Simulation summary

Within r2SCAN, tetragonal Ag4IrSc5 in P4/mmm is found to have a reflectivity (450 nm) of 35 %, a reflectivity (550 nm) of 34 %, a reflectivity (633 nm) of 47 % and a reflectivity (650 nm) of 49 %.

Cu3GeSe4 in I-42m was studied in r2SCAN, where its reflectivity (450 nm) equals 24 %, its reflectivity (550 nm) equals 22 %, its reflectivity (633 nm) equals 25 % and its reflectivity (650 nm) equals 26 %.

Within r2SCAN, monoclinic Zn4Cu3Pt2 in C2/m is found to have a reflectivity (450 nm) of 51 %, a reflectivity (550 nm) of 66 %, a reflectivity (633 nm) of 78 % and a reflectivity (650 nm) of 79 %.

hexagonal InNb4GeC2 in P-6m2 was studied in r2SCAN, where its reflectivity (450 nm) equals 49 %, its reflectivity (550 nm) equals 48 %, its reflectivity (633 nm) equals 47 % and its reflectivity (650 nm) equals 47 %.

tetragonal Al3Ga4MgLa2 in P-4m2 was studied in r2SCAN, where its reflectivity (450 nm) equals 61 %, its reflectivity (550 nm) equals 60 %, its reflectivity (633 nm) equals 59 % and its reflectivity (650 nm) equals 58 %.

rhombohedral Au2Ba3 in R-3c was studied in r2SCAN, where its reflectivity (450 nm) equals 59 %, its reflectivity (550 nm) equals 62 %, its reflectivity (633 nm) equals 67 % and its reflectivity (650 nm) equals 68 %.